DFT results

When Ga₃Al₂P₃Sb₂ [Imm2, orthorhombic] is calculated with LDA, the volume of the unit cell (20 atoms) is 455.4 Å³ and the volume per atom is 22.77 Å³.
We ran r2SCAN on BeSiO₃ [Aem2, orthorhombic] and found that its unit cell volume is 209.6 Å³ and its number of formula units Z is 4.
When Cs₂MnSe₂ [P2/m, monoclinic] is calculated with r²SCAN+rVV10, the unit cell volume (50 atoms) is 2106 Å³ and the volume per atom is 42.13 Å³.
We ran r²SCAN+U on Na₂CrO₄ [Cmcm, orthorhombic] and found that its cell volume (Z = 4) is 378.8 Å³.
When AlNbO₄ [P4̄2₁m, tetragonal] is calculated with r2SCAN, the unit cell volume (Z = 2) is 123.8 Å³ and the volume per atom is 10.32 Å³.
We ran PBE+D3(BJ) on K₂Ga₂S₃Se [P3m1, trigonal] and found that its unit cell volume is 202.4 Å³ and its number of atoms in the cell is 8.
When Mg₄Al [Immm, orthorhombic] is calculated with PET-OMAD-S (machine-learned potential), the unit cell volume is 209.7 Å³, the number of formula units Z is 2 and the volume per atom is 20.97 Å³.
We ran HSE06 on CdPbTeO₆ [P312, trigonal] and found that its cell volume is 121.4 Å³ and its number of formula units Z is 1.
When ScOCl [Pmmn, orthorhombic] is calculated with HSE06+D3, the cell volume is 113.7 Å³, the number of atoms in the cell is 6 and the volume per atom is 18.95 Å³.
We ran r²SCAN+U on La₂FeVO₆ [P1̄, triclinic] and found that its cell volume is 122.0 Å³ and its number of atoms in the cell is 10.
When AgCu₂Sn [P6̄m2, hexagonal] is calculated with PBEsol, the cell volume V (Z = 1) is 69.11 Å³ and the volume per atom is 17.28 Å³.
When Mn₂FeO₆ [P3, trigonal] is calculated with r²SCAN+U, the volume of the conventional unit cell is 167.8 Å³ and the number of atoms in the cell is 18.
We ran PBEsol on TaTiSn₂Se₈ [C2/m, monoclinic] and found that its unit cell volume (24 atoms) is 597.4 Å³.
We ran PBEsol on FeCoPtNi [Pmmm, orthorhombic] and found that its unit cell volume (4 atoms) is 47.98 Å³ and its volume per atom is 11.99 Å³.
When InGa₂AlO₆ [C2/c, monoclinic] is calculated with r2SCAN, the cell volume V is 440.0 Å³, the number of formula units Z is 4 and the volume per atom is 11.00 Å³.
We ran PET-MAD-S 1.6 (machine-learned potential) on Hf₃TiO₈ [P4/mmm, tetragonal] and found that its volume of the conventional unit cell is 124.6 Å³ and its number of atoms in the cell is 12.